DFT results

- SrZn2P2 (space group I4/mmm, no. 139): r²SCAN calculated density 4.65 g/cc, energy relative to competing phases 86 meV/atom, cohesive energy 3.05 eV/atom